Calculated properties

monoclinic Al$_6$Fe$_5$Ru (P2/m, no. 10) | r²SCAN | C44: 121 GPa | C55: 86.9 GPa | C66: 128 GPa | C15: -34.2 GPa | C25: 7.6 GPa | C35: -15.1 GPa
CaAg2In2 (C2/m) | r²SCAN | C11: 75.9 GPa | C12: 39.1 GPa | C13: 48.4 GPa | C22: 89.2 GPa | C23: 37.3 GPa | C33: 94.4 GPa
orthorhombic Ca$_2$MgNi$_2$ (Immm, no. 71) | r²SCAN | C11: 87.4 GPa | C12: 42.2 GPa | C13: 42.4 GPa | C22: 87.0 GPa | C23: 22.3 GPa | C33: 75.6 GPa
triclinic C$_{12}$H$_{16}$CoN$_6$O$_2$S$_2$ (P$\bar{1}$, no. 2) | r²SCAN+rVV10 | C24: 2.7 GPa | C25: 4.2 GPa | C26: -0.7 GPa | C34: -2.3 GPa | C35: 2.0 GPa | C36: -0.6 GPa
CdBeSe2 (Pna21) | r²SCAN | C11: 98.4 GPa | C12: 48.3 GPa | C13: 34.6 GPa | C22: 107 GPa | C23: 40.9 GPa | C33: 122 GPa
hexagonal Ca$_2$RuSn$_3$ (P6$_3$/mmc, no. 194) | r²SCAN | C11: 115 GPa | C12: 55.1 GPa | C13: 40.2 GPa | C33: 168 GPa | C44: 54.4 GPa
orthorhombic Ca$_3$N$_3$Ta (Cmcm, no. 63) | r²SCAN | C11: 166 GPa | C12: 83.2 GPa | C13: 55.7 GPa | C22: 121 GPa | C23: 46.1 GPa | C33: 148 GPa
orthorhombic BaMoN$_4$Sr$_2$ (Pmn2$_1$, no. 31) | r²SCAN | C44: 28.5 GPa | C55: 35.7 GPa | C66: 13.2 GPa
BaTbAgS3 (C2/m) | r²SCAN+rVV10 | C44: 42.0 GPa | C55: 23.8 GPa | C66: 28.6 GPa | C15: 3.4 GPa | C25: -1.9 GPa | C35: -2.8 GPa
hexagonal CsF$_2$I (P6$_3$/mmc, no. 194) | r²SCAN | C11: 19.4 GPa | C12: 11.3 GPa | C13: 10.6 GPa | C33: 14.4 GPa | C44: 0.0 GPa
hexagonal AuSiSr (P$\bar{6}$m2, no. 187) | r²SCAN | C11: 133 GPa | C12: 61.9 GPa | C13: 44.7 GPa | C33: 75.8 GPa | C44: 30.7 GPa
Hf2(PO4)2(SO4) (Cc) | r²SCAN | C11: 181 GPa | C12: 93.0 GPa | C13: 69.9 GPa | C22: 186 GPa | C23: 71.0 GPa | C33: 64.9 GPa
monoclinic Mn$_3$RuSc$_2$ (C2/m, no. 12) | r²SCAN | C46: 11.9 GPa
monoclinic ordered Y$_3$SbTe$_{0.5}$Se$_{1.5}$ (C2/m, no. 12) | r²SCAN+rVV10 | C44: 79.0 GPa | C55: 35.4 GPa | C66: 30.2 GPa | C15: 20.5 GPa | C25: -13.1 GPa | C35: -11.1 GPa
Sc6Rh5Pt (Cmmm) | r²SCAN | C44: 58.3 GPa | C55: 57.9 GPa | C66: 31.1 GPa
titanium tin carbide MAX phase | r²SCAN | C11: 280 GPa | C12: 86.8 GPa | C13: 75.5 GPa | C33: 280 GPa | C44: 102 GPa
trigonal Ga$_6$NTa$_{10}$ (P$\bar{3}$1m, no. 162) | r²SCAN | C11: 380 GPa | C12: 144 GPa | C13: 107 GPa | C33: 401 GPa | C44: 113 GPa | C15: 16.6 GPa
tetragonal ordered Hf$_{0.5}$Zr$_{4.5}$Zn (P4/mmm, no. 123) | r²SCAN | C11: 134 GPa | C12: 80.3 GPa | C13: 73.2 GPa | C33: 140 GPa | C44: 53.6 GPa | C66: 64.7 GPa
trigonal CaO$_6$SeTi (P$\bar{3}$1c, no. 163) | r²SCAN | C11: 272 GPa | C12: 131 GPa | C13: 60.2 GPa | C33: 132 GPa | C44: 49.2 GPa | C15: 19.3 GPa
cubic H$_4$MgNiYb (P2$_1$3, no. 198) | r²SCAN | C11: 90.1 GPa | C12: 36.1 GPa | C44: 39.8 GPa
orthorhombic ordered Hf$_{0.5}$Zr$_{0.5}$V$_2$ (F222, no. 22) | r²SCAN | C44: 41.4 GPa | C55: 22.1 GPa | C66: 27.2 GPa
hexagonal La$_2$P$_3$Pd$_6$ (P$\bar{6}$2m, no. 189) | r²SCAN | C11: 196 GPa | C12: 96.3 GPa | C13: 100 GPa | C33: 179 GPa | C44: 51.6 GPa
triclinic CaCo$_2$O$_{14}$P$_4$ (P1, no. 1) | r²SCAN+U | C11: 156 GPa | C12: 55.1 GPa | C13: 54.1 GPa | C22: 187 GPa | C23: 47.2 GPa | C33: 138 GPa
triclinic C$_7$H$_7$IN$_2$O$_3$ (P$\bar{1}$, no. 2) | r²SCAN+rVV10 | C11: 18.9 GPa | C12: 10.4 GPa | C13: 13.8 GPa | C22: 28.0 GPa | C23: 12.4 GPa | C33: 41.5 GPa
monoclinic La$_4$RuSn$_2$ (C2/m, no. 12) | r²SCAN | C11: 70.9 GPa | C12: 34.1 GPa | C13: 32.5 GPa | C22: 92.1 GPa | C23: 50.4 GPa | C33: 92.9 GPa
tetragonal MnPd$_6$Zr (P4/mmm, no. 123) | r²SCAN | C11: 217 GPa | C12: 147 GPa | C13: 146 GPa | C33: 214 GPa | C44: 95.6 GPa | C66: 94.7 GPa
monoclinic AsSbSnZn (Cc, no. 9) | r²SCAN+rVV10 | C46: -0.5 GPa
triclinic silver(II) hexafluoroantimonate (P$\bar{1}$, no. 2) | r²SCAN+rVV10 | C45: -1.6 GPa | C46: -2.2 GPa | C56: -2.0 GPa
FeNiSi2 (Cm) | r²SCAN | C44: 96.9 GPa | C55: 154 GPa | C66: 142 GPa | C15: -27.7 GPa | C25: 5.6 GPa | C35: -27.3 GPa
Y2AgO4 (I4/mmm) | r²SCAN | C11: 348 GPa | C12: 161 GPa | C13: 39.9 GPa | C33: 228 GPa | C44: 4.6 GPa | C66: 123 GPa
monoclinic F$_6$SnTi (C2/c, no. 15) | r²SCAN | C44: 20.9 GPa | C55: 31.6 GPa | C66: 16.1 GPa | C15: -5.3 GPa | C25: 14.7 GPa | C35: 10.7 GPa
orthorhombic AlMoSc (Amm2, no. 38) | r²SCAN | C11: 223 GPa | C12: 62.2 GPa | C13: 71.9 GPa | C22: 207 GPa | C23: 103 GPa | C33: 231 GPa